| Crystal | Symmetry | System | Method | Remark | Result | lab value |
|---|---|---|---|---|---|---|
| cubic Cs2RbScF6 | #225 | - | TM | - | volume 20.2 Å³/atom | - |
| monoclinic GeMoO4 | #12 | - | r²SCAN+U | - | net moment 0.00 μB/atom | - |
| hexagonal Y3Mg3Pt2Cu | #189 | - | PBEsol+SOC | - | phonon-limited resistivity at 300 K 44.0 μΩ cm | - |
| triclinic C14H32B2MnO18 | #2 | - | r²SCAN+rVV10 | - | net moment 0.07 μB/atom | - |
| rhombohedral Pa6NpN12 | #148 | - | DFT (r2SCAN) | without LO-TO splitting | top optical phonon 709 cm-1 | - |
| Cmcm ScSi(010) on I4/mcm CuAl2(110) | - | - | r²SCAN+rVV10 | - | work of separation 2.39 J/m²; shortest distance across 2.37 Å; contact potential -1.65 eV | - |
| In(110) grown on HfS3(001) | - | - | r²SCAN+rVV10 | this method failed a lab check: work of separation | work of separation 0.412 J/m² | - |
| monoclinic manganese metasilicate (MnSiO3) | #15 | - | r²SCAN+U+rVV10 | - | density 3.82 g/cm³; energy above competing phases -3 meV/atom | MnSiO3 (rhodonite, P-1): density = 3.6 g/cm³ (specific gravity, natural gem mineral) |
| antiperovskite Ti3InN | - | - | r²SCAN, with independent particles | - | film's extinction coefficient k at 365 nm 2.49; film's refractive index n at 365 nm 2.22 | - |
| monoclinic Bi4Ge5IrO18 | #6 | - | DFT (r2SCAN) | - | shear modulus 34 GPa; Young's modulus 83 GPa | - |
| tetragonal Rb2AuH5 | #107 | biaxial ε_∥ = +3.6%, (001) plane | WC | - | volume 19.8 Å³/atom | - |
| Suzuki phase Na6CdCl8 | - | interstitial cadmium (Cd_i) | r²SCAN with HSE06 band edges | further charges may be stable | emission width at 300 K (hole capture at charge +1) 0.66 eV | - |